Sr3Ag8In3 (space group #12), neutral In-on-Ag antisite (6-fold site), 28-atom supercell, referenced to the pure elements by r2SCAN meta-GGA => formation energy -0.38 eV
IrRhNiAl3 (space group P3m1), neutral Ir vacancy, 36-atom cell, from the pure elements by DFT (PBEsol) => formation energy 1.51 eV
V5S4 (space group #87), neutral S vacancy defect, S-rich by r2SCAN meta-GGA => formation energy 4.00 eV
Nb3Ru5B2 (space group #127), neutral B vacancy defect, 40-atom supercell, referenced to the pure elements by r2SCAN meta-GGA => formation energy 1.86 eV